{"compound": "Y₂Hf₂O₅Se₂", "space_group": "I4/mmm, no. 139", "system": "hole transport", "method": "r2SCAN with spin–orbit coupling", "(PF/τ)_max (300 K) [×10¹⁰ W/(m K² s)]": 4.2, "(PF/τ)_max (600 K) [×10¹⁰ W/(m K² s)]": 7.6, "(PF/τ)_max (900 K) [×10¹⁰ W/(m K² s)]": 12}
{"compound": "AgCuIn₂Se₄", "space_group": "I-4, no. 82", "method": "r2SCAN with spin–orbit coupling", "remark": "The undoped crystal's own electrons and holes change the coefficient by 10 μV/K or more up to 10¹⁸ per cm³ at 300 K, up to 10¹⁹ at 600 K and up to 10²⁰ at 900 K, and the second set's often at heavier doping and lower temperature too. Those values, of which some even have their sign reversed, hang on the gap, and on giving electrons and holes the same relaxation time. r2SCAN usually makes a gap too narrow. HSE06 gives these bands a gap of 0.77 eV", "intrinsic conductivity per unit relaxation time (σ/τ) at T = 300 K [×10¹⁸ per Ω m s]": 0.12, "intrinsic conductivity per unit relaxation time (σ/τ) at T = 600 K [×10¹⁸ per Ω m s]": 0.80, "intrinsic conductivity per unit relaxation time (σ/τ) at T = 900 K [×10¹⁸ per Ω m s]": 2.0}
{"compound": "WMo4Rh5", "space_group": "P4/mmm", "system": "Hf substituting for Mo (site 2 of 2), 25% Hf", "method": "WC", "electronic density of states near the Fermi level (within about 0.4 eV) [states/eV per atom]": 0.708}
{"compound": "Li₆NBr₃", "space_group": "Ibca, no. 73", "system": "Brᵢ", "method": "r2SCAN with HSE06 band edges", "number of unpaired electrons per defect of charge +1": 0.00, "number of unpaired electrons per defect of charge 0": 1, "number of unpaired electrons per defect of charge -1": 0.00}
{"compound": "ordered Cs₀.₅Na₁.₅S", "space_group": "P-4m2, no. 115", "method": "DFT (PBEsol)", "crystal density [g/cm^3]": 2.571, "nearest-neighbor distance averaged over all atoms [angstrom]": 2.989, "a-axis length [angstrom]": 4.951, "c [angstrom]": 7.010, "mean distance d_avg of the 4 nearest atoms from the Na site [angstrom]": 2.989}
{"compound": "CeAgGe", "space_group": "P6₃mc, no. 186", "system": "at 600 K", "method": "DFT (r2SCAN)", "size of cubic forces relative to harmonic forces in per cent for classical thermal motion": 26, "4ph percentage of the scattering rate of heat-carrying modes": 17, "coherences' conductivity κ_C as a percentage of total lattice thermal conductivity": 8}
{"compound": "TaW₂Mo", "space_group": "Immm, no. 71", "method": "DFT (PBEsol)", "lowest zone-center optical phonon frequency (negative if imaginary) [1/cm]": 152.7}
{"compound": "LaZnP", "space_group": "Cmcm", "method": "PET-OMat-S (machine-learned potential)", "maximum phonon frequency at Γ (simulation cell) [1/cm]": 328.6}
{"compound": "FePd₆Cu", "space_group": "P4/mmm, no. 123", "method": "PET-OMat-S (machine-learned potential)", "lowest zone-center optical phonon frequency (negative if imaginary) [1/cm]": 95.28}
{"compound": "BP (111)B/GaSe (0001) (P6₃/mmc) heterojunction", "method": "r2SCAN+rVV10 with HSE06 band edges", "band offset VBM(film) − VBM(substrate) [eV]": -0.41, "band offset CBM(film) − CBM(substrate) [eV]": -0.25}
{"compound": "Ni₃BeSi₄", "space_group": "R-3m, no. 166", "system": "(11-20) facet, no spin", "method": "DFT (r2SCAN)", "E_vac − E_F [eV]": 4.95}
{"compound": "α-SnS", "space_group": "Pnma, no. 62", "method": "DFT (r2SCAN)", "temperature coefficient of the valence band edge at 300 K (fixed lattice) [meV/K]": 0.06, "zero-point renormalization of the valence band maximum at fixed lattice parameters [meV]": 23, "VBM renormalization at 300 K without thermal expansion [meV]": 35}